Simulation summary

Compound, Symmetry, System, Method, Lattice thermal conductivity across the c axis at 300 K [W/(m K)]
HfSnS4, P-3m1, "SL with (m, n) = (1, 1)", rVV10, 11.29